Compound, Space group, Functional, Result
NaBaSbS3, "P21/c, #14", r2SCAN+rVV10 shifted to the HSE06 gap, "n at 589 nm along the indicatrix axis 9° from the crystallographic c axis 2.38; refractive index n_b at 589 nm 2.55; refractive index (589 nm, nearly ⊥ bc plane) 2.62"
TaO(PO4), Cc, r2SCAN shifted to the HSE06 gap, index of refraction at 589 nm along a principal axis tilted 29° from a 1.83; refractive index n_b at 589 nm 1.84; n at 589 nm along the indicatrix axis 59° from the crystallographic c axis 2.04
Cs3La2TbTe6, "C2/m, #12", r2SCAN+rVV10 shifted to the HSE06 gap, "RI (λ = 589 nm, ⊥ ab plane) 2.57; refractive index n_b at 589 nm 2.77; refractive index n along [100] at λ = 589 nm 2.77"
K2Pd(NO3)4, "P21/c, #14", r2SCAN shifted to the HSE06 gap, refractive index n_b at 589 nm 1.55; n at 589 nm along the indicatrix axis 29° from the crystallographic c axis 1.72; index of refraction at 589 nm along a principal axis tilted 39° from a 1.74
CdIn2SnBr6, "P4mm, #99", r2SCAN+rVV10 shifted to the HSE06 gap, index of refraction at 589 nm for light polarized perpendicular to the c-axis 2.43; refractive index for 589 nm light polarised parallel to the c-axis 2.55
CrNbI6, Cm, r2SCAN+U+rVV10 shifted to the HSE06 gap, index of refraction at 589 nm along a principal axis tilted 43° from a 2.56; refractive index n_b at 589 nm 2.75; n at 589 nm along the indicatrix axis 44° from the crystallographic c axis 3.23
C11H16O6, "P21, #4", r2SCAN+rVV10 shifted to the HSE06 gap, index of refraction at 589 nm along a principal axis tilted 22° from a 1.54; n at 589 nm along the indicatrix axis 28° from the crystallographic c axis 1.57; refractive index n_b at 589 nm 1.64
ordered Mg0.5Zn0.5GeO3, "C2/c, #15", r2SCAN shifted to the HSE06 gap, index of refraction at 589 nm along a principal axis tilted 32° from a 1.82; refractive index n_b at 589 nm 1.82; n at 589 nm along the indicatrix axis 44° from the crystallographic c axis 1.84
NiPdGaF6, "C2/c, #15", r2SCAN+U shifted to the HSE06 gap, n at 589 nm along the indicatrix axis 31° from the crystallographic c axis 1.55; refractive index n_b at 589 nm 1.57; index of refraction at 589 nm along a principal axis tilted 26° from a 1.58
K2PaCl4F2, "C2/m, #12", r2SCAN+rVV10 shifted to the HSE06 gap, n at 589 nm along the indicatrix axis 46° from the crystallographic c axis 1.60; index of refraction at 589 nm along a principal axis tilted 36° from a 1.65; refractive index n_b at 589 nm 1.67
C30H48O, "P1, #1", r2SCAN+rVV10 shifted to the HSE06 gap, n at 589 nm along the indicatrix axis 40° from the crystallographic c axis 1.65; index of refraction at 589 nm along a principal axis tilted 25° from a 1.66; index of refraction at 589 nm along a principal axis tilted 45° from b 1.68
K2CdBiH, P21/m, r2SCAN shifted to the HSE06 gap with spin–orbit coupling, refractive index n_b at 589 nm 3.45; index of refraction at 589 nm along a principal axis tilted 35° from a 2.94; n at 589 nm along the indicatrix axis 17° from the crystallographic c axis 3.50
ordered AgI0.5Br0.25Cl0.25, "I-42m, #121", r2SCAN+rVV10 shifted to the HSE06 gap, index of refraction at 589 nm for light polarized perpendicular to the c-axis 2.36; refractive index for 589 nm light polarised parallel to the c-axis 2.18
C14H20N2NaO2P, "Cc, #9", r2SCAN+rVV10 shifted to the HSE06 gap, refractive index n_b at 589 nm 1.68; n at 589 nm along the indicatrix axis 17° from the crystallographic c axis 1.73; index of refraction at 589 nm along a principal axis tilted 12° from a 1.90
ZnSe3O9, "Cc, #9", r2SCAN shifted to the HSE06 gap, "refractive index (589 nm, nearly ⊥ bc plane) 1.76; refractive index n_b at 589 nm 1.87; n at 589 nm along the indicatrix axis 6° from the crystallographic c axis 1.88"
Na3ScU2Te6, "C2/m, #12", r2SCAN+rVV10 shifted to the HSE06 gap, index of refraction at 589 nm along a principal axis tilted 31° from b 1.83; index of refraction at 589 nm along a principal axis tilted 31° from a 2.20; refractive index approximately perpendicular to (001) at a wavelength of 589 nm 2.64
K2SrCdBiSb, Pmc21, r2SCAN+rVV10 shifted to the HSE06 gap, refractive index n along [100] at λ = 589 nm 4.04; refractive index n_b at 589 nm 3.71; refractive index for 589 nm light polarised parallel to the c-axis 3.80
MgSe2O5, "Pbcn, #60", r2SCAN shifted to the HSE06 gap, refractive index n along [100] at λ = 589 nm 1.93; refractive index n_b at 589 nm 1.99; refractive index for 589 nm light polarised parallel to the c-axis 1.91
FrRbVSe3, C2/m, r2SCAN+rVV10 shifted to the HSE06 gap, refractive index n_b at 589 nm 2.04; index of refraction at 589 nm along a principal axis tilted 14° from a 2.30; n at 589 nm along the indicatrix axis 51° from the crystallographic c axis 2.44
Na3LaNd2Se6, C2/m, r2SCAN+rVV10 shifted to the HSE06 gap, "RI (λ = 589 nm, ⊥ ab plane) 2.44; refractive index n_b at 589 nm 2.61; refractive index n along [100] at λ = 589 nm 2.61"
C5H6BrClN4, "C2/c, #15", r2SCAN+rVV10 shifted to the HSE06 gap, refractive index n_b at 589 nm 1.72; n at 589 nm along the indicatrix axis 19° from the crystallographic c axis 1.94; index of refraction at 589 nm along a principal axis tilted 34° from a 1.99
Fe6OF11, Cm, r2SCAN+U shifted to the HSE06 gap, refractive index n_b at 589 nm 1.64; index of refraction at 589 nm along a principal axis tilted 34° from a 1.68; n at 589 nm along the indicatrix axis 33° from the crystallographic c axis 1.99
Ba5CrN5, "C2/m, #12", r2SCAN+rVV10 shifted to the HSE06 gap, index of refraction at 589 nm along a principal axis tilted 34° from a 2.55; refractive index n_b at 589 nm 2.63; n at 589 nm along the indicatrix axis 12° from the crystallographic c axis 3.03
FeIrBr6, "P-31c, #163", r2SCAN+U+rVV10 shifted to the HSE06 gap, index of refraction at 589 nm for light polarized perpendicular to the c-axis 2.96; refractive index for 589 nm light polarised parallel to the c-axis 2.48
Rb4Y3USe8, "R-3m, #166", r2SCAN+rVV10 shifted to the HSE06 gap, index of refraction at 589 nm for light polarized perpendicular to the c-axis 2.21; refractive index for 589 nm light polarised parallel to the c-axis 2.24
ZnInGaSe4, "I-4, #82", r2SCAN+rVV10 shifted to the HSE06 gap, index of refraction at 589 nm for light polarized perpendicular to the c-axis 2.92; refractive index for 589 nm light polarised parallel to the c-axis 2.84
RbAuSiH6, "P1, #1", r2SCAN shifted to the HSE06 gap, index of refraction at 589 nm along a principal axis tilted 33° from a 1.81; index of refraction at 589 nm along a principal axis tilted 12° from b 1.83; n at 589 nm along the indicatrix axis 54° from the crystallographic c axis 1.88
Rb2LiCu3F12, "R-3m, #166", r2SCAN shifted to the HSE06 gap, index of refraction at 589 nm for light polarized perpendicular to the c-axis 1.85; refractive index for 589 nm light polarised parallel to the c-axis 1.75
C4H10N8O8, "P21/c, #14", r2SCAN+rVV10 shifted to the HSE06 gap, "refractive index n along [100] at λ = 589 nm 1.63; refractive index n_b at 589 nm 1.78; RI (λ = 589 nm, ⊥ ab plane) 1.87"
Sr2PbCl6, "P42/mnm, #136", r2SCAN shifted to the HSE06 gap with spin–orbit coupling, index of refraction at 589 nm for light polarized perpendicular to the c-axis 1.77; refractive index for 589 nm light polarised parallel to the c-axis 1.82
ordered Ba0.5Ca0.5Al2O4, "P-31m, #162", r2SCAN shifted to the HSE06 gap, index of refraction at 589 nm for light polarized perpendicular to the c-axis 1.72; refractive index for 589 nm light polarised parallel to the c-axis 1.71
NbSeBr3, P2/c, r2SCAN+rVV10 shifted to the HSE06 gap, refractive index n_b at 589 nm 2.47; index of refraction at 589 nm along a principal axis tilted 40° from a 2.61; n at 589 nm along the indicatrix axis 31° from the crystallographic c axis 3.12